Computed values

NbGe in Cmcm
functional: r²SCAN
nearest neighbours (Nb–Ge): 2.63 Å

orthorhombic Ba2TiSeS3 in Immm
functional: r2SCAN+rVV10
nearest neighbours (Ti–S): 2.37 Å
nearest neighbours (Ti–Se): 2.47 Å
nearest neighbours (Ba–S): 3.09 Å

triclinic FeNi7Rh2 in P-1
functional: r²SCAN
nearest neighbours (Ni–Ni): 2.46 Å
nearest neighbours (Ni–Rh): 2.50 Å
nearest neighbours (Fe–Ni): 2.51 Å

rhombohedral Zr3MnFe8 in R3m
functional: r²SCAN
nearest neighbours (Fe–Fe): 2.46 Å
nearest neighbours (Zr–Fe): 2.82 Å
nearest neighbours (Mn–Fe): 2.87 Å

BaZnH4 in I41/amd
functional: r²SCAN
nearest neighbours (Zn–H): 1.63 Å
nearest neighbours (Ba–H): 2.68 Å

monoclinic Ca2YHfSb4 in P2/m
functional: r2SCAN+rVV10
nearest neighbours (Hf–Sb): 2.93 Å
nearest neighbours (Y–Sb): 3.05 Å
nearest neighbours (Ca–Sb): 3.11 Å

trigonal Li3AcP2 in P-3m1
functional: r²SCAN
nearest neighbours (Li–P): 2.57 Å
nearest neighbours (Li–Li): 2.66 Å
nearest neighbours (Ac–P): 3.14 Å

tetragonal SrMo2Ge2C in P4/mmm
functional: r²SCAN
nearest neighbours (Mo–C): 2.11 Å
nearest neighbours (Ge–Ge): 2.59 Å
nearest neighbours (Sr–C): 2.90 Å

orthorhombic Sc3CoGe2 in Pnma
functional: r²SCAN
nearest neighbours (Co–Ge): 2.41 Å
nearest neighbours (Sc–Co): 2.61 Å

trigonal Cs3SrZn2F9 in P-3m1
functional: r²SCAN
nearest neighbours (Zn–F): 2.04 Å
nearest neighbours (Sr–F): 2.40 Å
nearest neighbours (Cs–F): 3.05 Å

tetragonal SrCaMg in I4mm
functional: r²SCAN
nearest neighbours (Ca–Mg): 3.44 Å
nearest neighbours (Sr–Mg): 3.64 Å

Ba4GaNb3O12 in Im-3m
functional: r²SCAN
nearest neighbours (Nb–O): 2.03 Å
nearest neighbours (Ga–O): 2.04 Å
nearest neighbours (Ba–O): 2.88 Å